Calculated properties

[PBEsol+DMFT] TiMoN in P4/mmm, tetragonal: electronic specific-heat coefficient γ = 6.897 mJ/(mol K²)
[r2SCAN, harmonic] C40 NbGe2: first phonon band gap edge ratio from r2SCAN (upper/lower, 1 when there is no gap) = 1, zero-point energy (r2SCAN) = 33.1 meV/atom, r2SCAN vibrational entropy at 298 K = 91.8 J/(mol K)
[r²SCAN] W0.68Al0.14Zr0.06B0.12 amorphous alloy (remark: a learned potential made the glass): phonon entropy Sph (T = 300 K) = 3.82 k_B per atom, ZPVE = 39.2 meV/atom
[r²SCAN] V3AuN in Cmmm: E_hull = 33 meV/atom, atomisation energy per atom = 5.14 eV/atom, density of states at the Fermi level = 0.72 per eV per atom, unenhanced Sommerfeld coefficient γ = 8.55 mJ/(mol K²), ρ = 9.51 g/cm³, SOC-corrected formation energy = -0.716 eV/atom
[r²SCAN] SrPdScSe3 in Cmcm, orthorhombic: E_hull = 114 meV/atom, atomisation energy per atom = 4.50 eV/atom, density of states at the Fermi level = 0.53 per eV per atom, unenhanced Sommerfeld coefficient γ = 7.56 mJ/(mol K²), ρ = 5.70 g/cm³
[r2SCAN+rVV10] WMoSe2S2 in P-3m1: CV,m at 50 K = 23.4 J/(mol K), CV,m at 100 K = 65.4 J/(mol K), CV,m at 200 K = 114.0 J/(mol K), CV,m at 298 K = 131.4 J/(mol K), CV,m at 600 K = 144.6 J/(mol K), CV,m at 1000 K = 147.6 J/(mol K)
[r2SCAN+U] Ba2Fe(BO3)2 in P-1, triclinic: CV,m at 50 K = 43 J/(mol K), CV,m at 100 K = 100 J/(mol K), CV,m at 200 K = 160 J/(mol K), CV,m at 298 K = 192 J/(mol K), CV,m at 600 K = 241 J/(mol K), CV,m at 1000 K = 260 J/(mol K)
[r²SCAN] BaAl2O(BO3)2 in R32: phonon contribution to the entropy (T = 50 K) = 23 J/(mol K), phonon contribution to the entropy (T = 100 K) = 66 J/(mol K), phonon contribution to the entropy (T = 200 K) = 145 J/(mol K), phonon contribution to the entropy (T = 298 K) = 212 J/(mol K), phonon contribution to the entropy (T = 600 K) = 367 J/(mol K), phonon contribution to the entropy (T = 1000 K) = 503 J/(mol K)